* CdCl2Cs2O6V2 (Cm): r²SCAN vibrational entropy (50 K) 75 J/(mol K), vibrational entropy (100 K) 174 J/(mol K), vibrational entropy (200 K) 317 J/(mol K), vibrational entropy (298 K) 416 J/(mol K), vibrational entropy (600 K) 615 J/(mol K), vibrational entropy (1000 K) 774 J/(mol K)
* CrO6TbTe (P-31c): r2SCAN+U vibrational entropy (50 K) 9.9 J/(mol K), vibrational entropy (100 K) 36.9 J/(mol K), vibrational entropy (200 K) 99.0 J/(mol K), vibrational entropy (298 K) 156.6 J/(mol K), vibrational entropy (600 K) 288.0 J/(mol K), vibrational entropy (1000 K) 396.0 J/(mol K)
* Nd3O12Sb5 (I-43m): r²SCAN vibrational entropy (50 K) 48 J/(mol K), vibrational entropy (100 K) 150 J/(mol K), vibrational entropy (200 K) 340 J/(mol K), vibrational entropy (298 K) 490 J/(mol K), vibrational entropy (600 K) 800 J/(mol K), vibrational entropy (1000 K) 1046 J/(mol K)
* NH4F·NH3 (Pca2_1): r2SCAN+rVV10 vibrational entropy (50 K) 11 J/(mol K), vibrational entropy (100 K) 33 J/(mol K), vibrational entropy (200 K) 76 J/(mol K), vibrational entropy (298 K) 112 J/(mol K), vibrational entropy (600 K) 196 J/(mol K), vibrational entropy (1000 K) 277 J/(mol K)
* Cs2Sr2BiSb (P4mm): r2SCAN+rVV10 vibrational entropy (50 K) 88.8 J/(mol K), vibrational entropy (100 K) 172.8 J/(mol K), vibrational entropy (200 K) 270.6 J/(mol K), vibrational entropy (298 K) 328.8 J/(mol K), vibrational entropy (600 K) 433.2 J/(mol K), vibrational entropy (1000 K) 509.4 J/(mol K)
* B3H12KSr (Pna2_1): r²SCAN vibrational entropy (50 K) 31 J/(mol K), vibrational entropy (100 K) 83 J/(mol K), vibrational entropy (200 K) 173 J/(mol K), vibrational entropy (298 K) 243 J/(mol K), vibrational entropy (600 K) 401 J/(mol K), vibrational entropy (1000 K) 556 J/(mol K)
* Al8CoO16Zn3 (P-4m2): r2SCAN+U vibrational entropy (50 K) 8 J/(mol K), vibrational entropy (100 K) 53 J/(mol K), vibrational entropy (200 K) 202 J/(mol K), vibrational entropy (298 K) 361 J/(mol K), vibrational entropy (600 K) 753 J/(mol K), vibrational entropy (1000 K) 1086 J/(mol K)
* As4HgMgSn2 (I-4): r2SCAN+rVV10 vibrational entropy (50 K) 56.0 J/(mol K), vibrational entropy (100 K) 127.2 J/(mol K), vibrational entropy (200 K) 236.0 J/(mol K), vibrational entropy (298 K) 308.8 J/(mol K), vibrational entropy (600 K) 444.0 J/(mol K), vibrational entropy (1000 K) 544.8 J/(mol K)
* Co3Ga4 (R-3m): r²SCAN vibrational entropy (50 K) 14.0 J/(mol K), vibrational entropy (100 K) 60.9 J/(mol K), vibrational entropy (200 K) 149.8 J/(mol K), vibrational entropy (298 K) 212.8 J/(mol K), vibrational entropy (600 K) 330.4 J/(mol K), vibrational entropy (1000 K) 418.6 J/(mol K)
* BaIn2O7Pr2 (P4_2/mnm): r²SCAN vibrational entropy (50 K) 26 J/(mol K), vibrational entropy (100 K) 89 J/(mol K), vibrational entropy (200 K) 210 J/(mol K), vibrational entropy (298 K) 304 J/(mol K), vibrational entropy (600 K) 493 J/(mol K), vibrational entropy (1000 K) 642 J/(mol K)
* AsCdPSn (R3m): r2SCAN+rVV10 vibrational entropy (50 K) 26.4 J/(mol K), vibrational entropy (100 K) 60.8 J/(mol K), vibrational entropy (200 K) 113.2 J/(mol K), vibrational entropy (298 K) 149.2 J/(mol K), vibrational entropy (600 K) 216.4 J/(mol K), vibrational entropy (1000 K) 266.8 J/(mol K)
* Au2BaP4 (Fddd): r²SCAN vibrational entropy (50 K) 46.9 J/(mol K), vibrational entropy (100 K) 104.3 J/(mol K), vibrational entropy (200 K) 187.6 J/(mol K), vibrational entropy (298 K) 247.1 J/(mol K), vibrational entropy (600 K) 361.9 J/(mol K), vibrational entropy (1000 K) 449.4 J/(mol K)
* alpha-O6SrTa2: r²SCAN vibrational entropy (50 K) 13.5 J/(mol K), vibrational entropy (100 K) 47.7 J/(mol K), vibrational entropy (200 K) 121.5 J/(mol K), vibrational entropy (298 K) 183.6 J/(mol K), vibrational entropy (600 K) 318.6 J/(mol K), vibrational entropy (1000 K) 427.5 J/(mol K)
* N2SiZr4 (Cmcm): r²SCAN vibrational entropy (50 K) 7.7 J/(mol K), vibrational entropy (100 K) 37.8 J/(mol K), vibrational entropy (200 K) 105.0 J/(mol K), vibrational entropy (298 K) 159.6 J/(mol K), vibrational entropy (600 K) 270.9 J/(mol K), vibrational entropy (1000 K) 357.7 J/(mol K)
* hexagonal LaBr3 (P63/m): r2SCAN+rVV10 vibrational entropy (50 K) 26.4 J/(mol K), vibrational entropy (100 K) 72.0 J/(mol K), vibrational entropy (200 K) 133.6 J/(mol K), vibrational entropy (298 K) 172.0 J/(mol K), vibrational entropy (600 K) 240.8 J/(mol K), vibrational entropy (1000 K) 291.6 J/(mol K); vs measured: standard entropy = 177.82 J/(mol K) (298 K)
* CaMoO3 (P2_1/c): r2SCAN+U vibrational entropy (50 K) 3.5 J/(mol K), vibrational entropy (100 K) 19.5 J/(mol K), vibrational entropy (200 K) 60.5 J/(mol K), vibrational entropy (298 K) 96.0 J/(mol K), vibrational entropy (600 K) 172.0 J/(mol K), vibrational entropy (1000 K) 233.5 J/(mol K); vs measured: CaMoO3 (Pnma): standard entropy = 103.3 J/(mol K)
* FePtSn2Ta2 (I-42d): r²SCAN vibrational entropy (50 K) 17.4 J/(mol K), vibrational entropy (100 K) 64.2 J/(mol K), vibrational entropy (200 K) 144.6 J/(mol K), vibrational entropy (298 K) 199.2 J/(mol K), vibrational entropy (600 K) 300.6 J/(mol K), vibrational entropy (1000 K) 376.2 J/(mol K)
* CuIn2MnTe4 (I-42m): r2SCAN+rVV10 vibrational entropy (50 K) 84.0 J/(mol K), vibrational entropy (100 K) 176.0 J/(mol K), vibrational entropy (200 K) 298.4 J/(mol K), vibrational entropy (298 K) 374.4 J/(mol K), vibrational entropy (600 K) 512.0 J/(mol K), vibrational entropy (1000 K) 613.6 J/(mol K)
* BeSb2Si (I-42d): r2SCAN+rVV10 vibrational entropy (50 K) 13.6 J/(mol K), vibrational entropy (100 K) 38.4 J/(mol K), vibrational entropy (200 K) 79.6 J/(mol K), vibrational entropy (298 K) 111.2 J/(mol K), vibrational entropy (600 K) 174.8 J/(mol K), vibrational entropy (1000 K) 224.4 J/(mol K)
* Li2PdH2 (I4/mmm): r²SCAN vibrational entropy (50 K) 7.0 J/(mol K), vibrational entropy (100 K) 22.0 J/(mol K), vibrational entropy (200 K) 56.0 J/(mol K), vibrational entropy (298 K) 85.5 J/(mol K), vibrational entropy (600 K) 152.0 J/(mol K), vibrational entropy (1000 K) 208.5 J/(mol K)
* As2AuF12 (P-1): r2SCAN+rVV10 vibrational entropy (50 K) 52 J/(mol K), vibrational entropy (100 K) 126 J/(mol K), vibrational entropy (200 K) 256 J/(mol K), vibrational entropy (298 K) 363 J/(mol K), vibrational entropy (600 K) 590 J/(mol K), vibrational entropy (1000 K) 771 J/(mol K)
* Ba3MoO9Sn2 (C2/m): r2SCAN+U vibrational entropy (50 K) 24 J/(mol K), vibrational entropy (100 K) 98 J/(mol K), vibrational entropy (200 K) 243 J/(mol K), vibrational entropy (298 K) 357 J/(mol K), vibrational entropy (600 K) 591 J/(mol K), vibrational entropy (1000 K) 776 J/(mol K)
* H3O9P3Sc2 (P6_3/m): r²SCAN vibrational entropy (50 K) 24 J/(mol K), vibrational entropy (100 K) 76 J/(mol K), vibrational entropy (200 K) 178 J/(mol K), vibrational entropy (298 K) 265 J/(mol K), vibrational entropy (600 K) 471 J/(mol K), vibrational entropy (1000 K) 656 J/(mol K)
* La5O12Y3 (I2_12_12_1): r²SCAN vibrational entropy (50 K) 32 J/(mol K), vibrational entropy (100 K) 118 J/(mol K), vibrational entropy (200 K) 312 J/(mol K), vibrational entropy (298 K) 468 J/(mol K), vibrational entropy (600 K) 788 J/(mol K), vibrational entropy (1000 K) 1034 J/(mol K)
* MnO6Pd2 (P-31m): r2SCAN+rVV10 vibrational entropy (50 K) 7.2 J/(mol K), vibrational entropy (100 K) 26.1 J/(mol K), vibrational entropy (200 K) 76.5 J/(mol K), vibrational entropy (298 K) 130.5 J/(mol K), vibrational entropy (600 K) 259.2 J/(mol K), vibrational entropy (1000 K) 367.2 J/(mol K)
* BaBiLaO6Sr (Pc): r²SCAN vibrational entropy (50 K) 28 J/(mol K), vibrational entropy (100 K) 84 J/(mol K), vibrational entropy (200 K) 187 J/(mol K), vibrational entropy (298 K) 266 J/(mol K), vibrational entropy (600 K) 425 J/(mol K), vibrational entropy (1000 K) 549 J/(mol K)
* C6H4CuN6O2 (P2_1/m): r2SCAN+rVV10 vibrational entropy (50 K) 28 J/(mol K), vibrational entropy (100 K) 76 J/(mol K), vibrational entropy (200 K) 162 J/(mol K), vibrational entropy (298 K) 234 J/(mol K), vibrational entropy (600 K) 418 J/(mol K), vibrational entropy (1000 K) 604 J/(mol K)
* F6MgNiZn (P-31c): r2SCAN+U vibrational entropy (50 K) 9.0 J/(mol K), vibrational entropy (100 K) 41.4 J/(mol K), vibrational entropy (200 K) 122.4 J/(mol K), vibrational entropy (298 K) 190.8 J/(mol K), vibrational entropy (600 K) 333.0 J/(mol K), vibrational entropy (1000 K) 444.6 J/(mol K)
* CeCsS2 (R-3m): r2SCAN+rVV10 vibrational entropy (50 K) 24.4 J/(mol K), vibrational entropy (100 K) 62.4 J/(mol K), vibrational entropy (200 K) 118.8 J/(mol K), vibrational entropy (298 K) 156.0 J/(mol K), vibrational entropy (600 K) 224.0 J/(mol K), vibrational entropy (1000 K) 274.4 J/(mol K)
* Cs2SnS3 (C2/m): r2SCAN+rVV10 vibrational entropy (50 K) 59.4 J/(mol K), vibrational entropy (100 K) 122.4 J/(mol K), vibrational entropy (200 K) 205.8 J/(mol K), vibrational entropy (298 K) 261.0 J/(mol K), vibrational entropy (600 K) 361.8 J/(mol K), vibrational entropy (1000 K) 438.0 J/(mol K)
* perovskite HoMnO3: r2SCAN+U vibrational entropy (50 K) 6.5 J/(mol K), vibrational entropy (100 K) 24.0 J/(mol K), vibrational entropy (200 K) 64.5 J/(mol K), vibrational entropy (298 K) 99.5 J/(mol K), vibrational entropy (600 K) 175.5 J/(mol K), vibrational entropy (1000 K) 237.0 J/(mol K)
* Ga2Mg2S4Se (P-3m1): r2SCAN+rVV10 vibrational entropy (50 K) 19.8 J/(mol K), vibrational entropy (100 K) 72.9 J/(mol K), vibrational entropy (200 K) 174.6 J/(mol K), vibrational entropy (298 K) 251.1 J/(mol K), vibrational entropy (600 K) 398.7 J/(mol K), vibrational entropy (1000 K) 511.2 J/(mol K)